- Al2FeSc6 (Fm-3m): r2SCAN, Reuss's bound at 300 K r2SCAN Reuss-averaged bulk modulus at room temperature 61.5 GPa